Simulation summary

Hole transport in rhombohedral BaSeF6 in R-3m, #166 was studied in HSE06+SOC, where its peak thermoelectric power factor per relaxation time at 300 K equals 16 ×10¹⁰ W/(m K² s), its peak thermoelectric power factor per relaxation time at 600 K equals 31 ×10¹⁰ W/(m K² s) and its peak thermoelectric power factor per relaxation time at 900 K equals 36 ×10¹⁰ W/(m K² s).

Within HSE06+SOC, mobile electrons in tetragonal Ca2Sb in I4/mmm, #139 is found to have a peak thermoelectric power factor per relaxation time at 900 K for a thermopower magnitude of 100 μV/K or more of 27 ×10¹⁰ W/(m K² s).

Within HSE06+SOC, hole transport in monoclinic BaNiN3 in C2/m, #12 is found to have a peak thermoelectric power factor per relaxation time at 300 K of 15 ×10¹⁰ W/(m K² s), a peak thermoelectric power factor per relaxation time at 600 K of 22 ×10¹⁰ W/(m K² s) and a peak thermoelectric power factor per relaxation time at 900 K of 25 ×10¹⁰ W/(m K² s).

Within HSE06+SOC, hole transport in orthorhombic K2NaAlP2 in Ibam, #72 is found to have a peak thermoelectric power factor per relaxation time at 300 K of 9.4 ×10¹⁰ W/(m K² s), a peak thermoelectric power factor per relaxation time at 600 K of 20 ×10¹⁰ W/(m K² s) and a peak thermoelectric power factor per relaxation time at 900 K of 30 ×10¹⁰ W/(m K² s).

Electrons in CuAlSeS in Cc was studied in HSE06+SOC, where its peak thermoelectric power factor per relaxation time at 300 K equals 7.1 ×10¹⁰ W/(m K² s), its peak thermoelectric power factor per relaxation time at 600 K equals 24 ×10¹⁰ W/(m K² s) and its peak thermoelectric power factor per relaxation time at 900 K equals 45 ×10¹⁰ W/(m K² s).

Within r2SCAN+SOC, hole transport in triclinic Ba4VN4 in P-1, #2 (remark: The undoped crystal's own electrons and holes change the coefficient by 10 μV/K or more up to 10¹⁹ per cm³ at 300 K, up to 10²⁰ at 600 K and up to 10²⁰ at 900 K, and the second set's often at heavier doping and lower temperature too. Those values, of which some even have their sign reversed, hang on the gap, and on giving electrons and holes the same relaxation time. r2SCAN usually makes a gap too narrow. HSE06 gives these bands a gap of 0.36 eV) is found to have a peak thermoelectric power factor per relaxation time at 300 K of 8.7 ×10¹⁰ W/(m K² s), a peak thermoelectric power factor per relaxation time at 600 K of 13 ×10¹⁰ W/(m K² s) and a peak thermoelectric power factor per relaxation time at 900 K of 8.9 ×10¹⁰ W/(m K² s).

Within HSE06+SOC, hole transport in monoclinic AgGa5Te8 in C2, #5 is found to have a peak thermoelectric power factor per relaxation time at 300 K for a thermopower magnitude of 100 μV/K or more of 5.6 ×10¹⁰ W/(m K² s).

Electrons in Tl2HgSnSe4 in I-42m was studied in HSE06+SOC, where its peak thermoelectric power factor per relaxation time at 300 K for a thermopower magnitude of 100 μV/K or more equals 4.8 ×10¹⁰ W/(m K² s).

Hole transport in rhombohedral CaZr(BO3)2 in R-3, #148 was studied in HSE06+SOC, where its peak thermoelectric power factor per relaxation time at 300 K equals 21 ×10¹⁰ W/(m K² s), its peak thermoelectric power factor per relaxation time at 600 K equals 32 ×10¹⁰ W/(m K² s) and its peak thermoelectric power factor per relaxation time at 900 K equals 33 ×10¹⁰ W/(m K² s).

Within HSE06+SOC, holes in Sr2AgCuO4 in P4/mmm is found to have a peak thermoelectric power factor per relaxation time at 300 K of 3.5 ×10¹⁰ W/(m K² s), a peak thermoelectric power factor per relaxation time at 600 K of 14 ×10¹⁰ W/(m K² s) and a peak thermoelectric power factor per relaxation time at 900 K of 27 ×10¹⁰ W/(m K² s).

Mobile electrons in rhombohedral AlAsO3 in R-3, #148 was studied in HSE06+SOC, where its peak thermoelectric power factor per relaxation time at 300 K equals 24 ×10¹⁰ W/(m K² s), its peak thermoelectric power factor per relaxation time at 600 K equals 45 ×10¹⁰ W/(m K² s) and its peak thermoelectric power factor per relaxation time at 900 K equals 61 ×10¹⁰ W/(m K² s).

Hole transport in rhombohedral NaDySe2 in R-3m, #166 was studied in r2SCAN+SOC, where its peak thermoelectric power factor per relaxation time at 300 K for a thermopower magnitude of 100 μV/K or more equals 6.5 ×10¹⁰ W/(m K² s).

Hole transport in monoclinic ScSeS in C2/m, #12 was studied in r2SCAN+SOC (remark: The undoped crystal's own electrons and holes change the coefficient by 10 μV/K or more up to 10¹⁹ per cm³ at 600 K and up to 10²⁰ at 900 K, and the second set's often at heavier doping and lower temperature too. Those values hang on the gap, and on giving electrons and holes the same relaxation time. r2SCAN usually makes a gap too narrow. HSE06 gives these bands a gap of 0.89 eV), where its peak thermoelectric power factor per relaxation time at 300 K equals 24 ×10¹⁰ W/(m K² s), its peak thermoelectric power factor per relaxation time at 600 K equals 57 ×10¹⁰ W/(m K² s) and its peak thermoelectric power factor per relaxation time at 900 K equals 79 ×10¹⁰ W/(m K² s).

Within r2SCAN+SOC, hole transport in orthorhombic SrCaMgSbP in Cmc21, #36 (remark: The undoped crystal's own electrons and holes change the coefficient by 10 μV/K or more up to 10¹⁸ per cm³ at 900 K, and the second set's often at heavier doping and lower temperature too. Those values hang on the gap, and on giving electrons and holes the same relaxation time. r2SCAN usually makes a gap too narrow. HSE06 gives these bands a gap of 1.39 eV) is found to have a peak thermoelectric power factor per relaxation time at 300 K of 6.9 ×10¹⁰ W/(m K² s), a peak thermoelectric power factor per relaxation time at 600 K of 17 ×10¹⁰ W/(m K² s) and a peak thermoelectric power factor per relaxation time at 900 K of 28 ×10¹⁰ W/(m K² s).

Within r2SCAN+SOC, hole transport in cubic SnSiF6 in Fm-3m, #225 is found to have a peak thermoelectric power factor per relaxation time at 300 K of 29 ×10¹⁰ W/(m K² s), a peak thermoelectric power factor per relaxation time at 600 K of 42 ×10¹⁰ W/(m K² s) and a peak thermoelectric power factor per relaxation time at 900 K of 47 ×10¹⁰ W/(m K² s).

Within r2SCAN+SOC, holes in InSiTe3 in P-31m (remark: The undoped crystal's own electrons and holes change the coefficient by 10 μV/K or more up to 10¹⁸ per cm³ at 600 K and up to 10¹⁹ at 900 K, and the second set's often at heavier doping and lower temperature too. Those values, of which some even have their sign reversed, hang on the gap, and on giving electrons and holes the same relaxation time. r2SCAN usually makes a gap too narrow. HSE06 gives these bands a gap of 0.81 eV) is found to have a peak thermoelectric power factor per relaxation time at 300 K of 16 ×10¹⁰ W/(m K² s), a peak thermoelectric power factor per relaxation time at 600 K of 37 ×10¹⁰ W/(m K² s) and a peak thermoelectric power factor per relaxation time at 900 K of 51 ×10¹⁰ W/(m K² s).

Hole transport in tetragonal Ba2ZnN2 in I4/mmm, #139 was studied in HSE06+SOC, where its peak thermoelectric power factor per relaxation time at 300 K equals 22 ×10¹⁰ W/(m K² s), its peak thermoelectric power factor per relaxation time at 600 K equals 64 ×10¹⁰ W/(m K² s) and its peak thermoelectric power factor per relaxation time at 900 K equals 98 ×10¹⁰ W/(m K² s).

Within HSE06+SOC, electrons in SrWO4 in P4/nbm is found to have a peak thermoelectric power factor per relaxation time at 300 K of 4.7 ×10¹⁰ W/(m K² s), a peak thermoelectric power factor per relaxation time at 600 K of 14 ×10¹⁰ W/(m K² s) and a peak thermoelectric power factor per relaxation time at 900 K of 22 ×10¹⁰ W/(m K² s).

Hole transport in rhombohedral Mg2ZnTeO6 in R3, #146 was studied in HSE06+SOC, where its peak thermoelectric power factor per relaxation time at 300 K equals 27 ×10¹⁰ W/(m K² s), its peak thermoelectric power factor per relaxation time at 600 K equals 30 ×10¹⁰ W/(m K² s) and its peak thermoelectric power factor per relaxation time at 900 K equals 28 ×10¹⁰ W/(m K² s).

Electrons in MgZrN2 in Pnma was studied in HSE06+SOC, where its peak thermoelectric power factor per relaxation time at 300 K equals 7.1 ×10¹⁰ W/(m K² s), its peak thermoelectric power factor per relaxation time at 600 K equals 17 ×10¹⁰ W/(m K² s) and its peak thermoelectric power factor per relaxation time at 900 K equals 29 ×10¹⁰ W/(m K² s).